DFT results

Q: What does r2SCAN shifted to the HSE06 gap give for Rb3InH6 [Cmc21]?
A: The E_onset (direct absorption, α = 1/μm) is 3.92 eV, the theoretical absorption onset relative to the band gap is 0.14 eV, the E_onset (direct absorption, α = 10/μm) is 4.30 eV, the direct absorption coefficient at 589 nm is 0.00 per μm and the ideal solar cell efficiency η (thickness L = 0.5 μm, direct absorption) is 0.1 %.

Q: What does r2SCAN+rVV10 shifted to the HSE06 gap give for MgMoO4 [C2/c]?
A: The E_onset (direct absorption, α = 1/μm) is 4.62 eV, the theoretical absorption onset relative to the band gap is 0.20 eV, the E_onset (direct absorption, α = 10/μm) is 4.97 eV, the direct absorption coefficient at 589 nm is 0.00 per μm and the ideal solar cell efficiency η (thickness L = 0.5 μm, direct absorption) is 0.0 %.

Task: estimate the r2SCAN shifted to the HSE06 gap result for LaMo2SbO9 [C2/c].
Answer: E_onset (direct absorption, α = 1/μm) 4.43 eV, theoretical absorption onset relative to the band gap 0.11 eV, E_onset (direct absorption, α = 10/μm) 4.64 eV, direct absorption coefficient at 589 nm 0.00 per μm and ideal solar cell efficiency η (thickness L = 0.5 μm, direct absorption) 0.0 %

Q: What does r2SCAN shifted to the HSE06 gap give for Ba5Al3F19 [I4/m]?
A: The E_onset (direct absorption, α = 1/μm) is 9.40 eV, the theoretical absorption onset relative to the band gap is 0.13 eV, the E_onset (direct absorption, α = 10/μm) is 10.42 eV, the direct absorption coefficient at 589 nm is 0.00 per μm and the ideal solar cell efficiency η (thickness L = 0.5 μm, direct absorption) is 0.0 %.

Q: What does r2SCAN shifted to the HSE06 gap with spin–orbit coupling give for Pb3MgBr8 [R-3m]?
A: The E_onset (direct absorption, α = 1/μm) is 3.21 eV, the theoretical absorption onset relative to the band gap is 0.04 eV, the E_onset (direct absorption, α = 10/μm) is 3.57 eV, the direct absorption coefficient at 589 nm is 0.00 per μm and the ideal solar cell efficiency η (thickness L = 0.5 μm, direct absorption) is 2.7 %.

Q: What does r2SCAN+U+rVV10 shifted to the HSE06 gap give for Tl4Mn3Cl10 [I4/mmm]?
A: The E_onset (direct absorption, α = 1/μm) is 4.92 eV, the theoretical absorption onset relative to the band gap is 0.23 eV, the E_onset (direct absorption, α = 10/μm) is 5.42 eV, the direct absorption coefficient at 589 nm is 0.00 per μm and the ideal solar cell efficiency η (thickness L = 0.5 μm, direct absorption) is 0.0 %.

Q: What does r2SCAN shifted to the HSE06 gap give for Ba2CaNpO6 [P21/c]?
A: The E_onset (direct absorption, α = 1/μm) is 5.22 eV, the theoretical absorption onset relative to the band gap is 1.00 eV, the E_onset (direct absorption, α = 10/μm) is 5.31 eV, the direct absorption coefficient at 589 nm is 0.00 per μm and the ideal solar cell efficiency η (thickness L = 0.5 μm, direct absorption) is 0.0 %.

Task: estimate the r2SCAN+U shifted to the HSE06 gap result for Ca2MnInO5 [P21].
Answer: E_onset (direct absorption, α = 1/μm) 3.23 eV, theoretical absorption onset relative to the band gap 0.07 eV, E_onset (direct absorption, α = 10/μm) 3.41 eV, direct absorption coefficient at 589 nm 0.00 per μm and ideal solar cell efficiency η (thickness L = 0.5 μm, direct absorption) 2.7 %

Q: What does r2SCAN shifted to the HSE06 gap give for Li4RaB2N4 [C2/c]?
A: The E_onset (direct absorption, α = 1/μm) is 4.77 eV, the theoretical absorption onset relative to the band gap is 1.04 eV, the E_onset (direct absorption, α = 10/μm) is 5.22 eV, the direct absorption coefficient at 589 nm is 0.00 per μm and the ideal solar cell efficiency η (thickness L = 0.5 μm, direct absorption) is 0.0 %.

Q: What does r2SCAN shifted to the HSE06 gap give for Cr2ZrO8 [Pmn21]?
A: The E_onset (direct absorption, α = 1/μm) is 3.73 eV, the theoretical absorption onset relative to the band gap is 0.13 eV, the E_onset (direct absorption, α = 10/μm) is 3.86 eV, the direct absorption coefficient at 589 nm is 0.00 per μm and the ideal solar cell efficiency η (thickness L = 0.5 μm, direct absorption) is 0.5 %.

Q: What does r2SCAN+rVV10 shifted to the HSE06 gap give for C14H15AlBCl4NO2 [P-1]?
A: The E_onset (direct absorption, α = 1/μm) is 4.08 eV, the theoretical absorption onset relative to the band gap is 0.07 eV, the E_onset (direct absorption, α = 10/μm) is 4.24 eV, the direct absorption coefficient at 589 nm is 0.00 per μm and the ideal solar cell efficiency η (thickness L = 0.5 μm, direct absorption) is 0.0 %.

Q: What does r2SCAN shifted to the HSE06 gap give for RbInH4 [I41/a]?
A: The E_onset (direct absorption, α = 1/μm) is 5.58 eV, the theoretical absorption onset relative to the band gap is 0.44 eV, the E_onset (direct absorption, α = 10/μm) is 5.98 eV, the direct absorption coefficient at 589 nm is 0.00 per μm and the ideal solar cell efficiency η (thickness L = 0.5 μm, direct absorption) is 0.0 %.